At the r²SCAN+U level, SrCr2PaO8 [I-4m2] shows an E above hull of 154 meV/atom, a density of 5.49 g/cc and an E_form (SOC) of -2.745 eV/atom.
According to r²SCAN+U, La2Ni2O5 [P42/m] has an E above hull of 148 meV/atom and a density of 6.66 g/cc.
According to r²SCAN+U, CsFeMo2O8 [P-3m1] has an E above hull of 0.0 meV/atom and a density of 3.71 g/cc.
At the r2SCAN level, Cu3O2(AsO4) [Cmc21] shows an E above hull of 70 meV/atom, a cohesive energy E_c of 4.02 eV/atom and a density of 4.94 g/cc.
According to r2SCAN, LaCu2O4 [C2/c] has an E above hull of 0.0 meV/atom and a density of 6.51 g/cc.
At the r²SCAN+U level, CaCuO2 [C2/m] shows an E above hull of 47 meV/atom and a density of 4.64 g/cc.
According to r²SCAN+U+rVV10, TlVCl3 [P63/mmc] has an E above hull of 0.0 meV/atom, a density of 4.93 g/cc and an E_form (SOC) of -1.417 eV/atom.
According to r²SCAN+rVV10, C22H17N [C2] has an E above hull of 170 meV/atom, a cohesive energy E_c of 5.33 eV/atom and a density of 1.32 g/cc.
At the r²SCAN+rVV10 level, C10H16Cl4CuN2 [P1] shows an E above hull of 141 meV/atom, a cohesive energy E_c of 4.31 eV/atom and a density of 1.72 g/cc.
According to r2SCAN, Li3PmY2S6 [C2/m] (remark: 4f levels left out) has an E above hull of 3 meV/atom and a density of 3.55 g/cc.
At the r2SCAN level, cryolite-type sodium aluminum hexahydride shows an E above hull of 0.0 meV/atom, a cohesive energy E_c of 2.35 eV/atom and a density of 1.52 g/cc. Measurements on it find a density of 1.45 g/cm³.
At the r²SCAN+U level, Mg2NiO3 [P-3m1] shows an E above hull of 12 meV/atom and a density of 4.65 g/cc.